DFT (r2SCAN) predicts that Ba2Ge3In5 (P-4m2, tetragonal) has a nearest-neighbour bond length d(In–Ge) of 2.73 Å, a minimum Ge–Ge interatomic distance of 2.78 Å, a minimum In–In interatomic distance of 2.97 Å and a nearest-neighbour bond length d(Ba–In) of 3.62 Å.

r2SCAN+U predicts that Cs4NpF10 (I4/m) has a nearest-neighbour bond length d(Np–F) of 2.12 Å and a nearest-neighbour bond length d(Cs–F) of 2.78 Å.

DFT (r2SCAN) predicts that diyttrium carbide (Y2C) (Fd-3m, cubic) has a nearest-neighbour bond length d(Y–C) of 2.49 Å.

DFT (r2SCAN) predicts that ordered CaGe0.5Si0.5 (P2_1/m, monoclinic) has a nearest-neighbour bond length d(Ge–Si) of 2.51 Å and a nearest-neighbour bond length d(Ca–Si) of 3.09 Å.